TiFeP [P21/m] was studied in r2SCAN, where its density of states at the Fermi level equals 0.49 per eV per atom.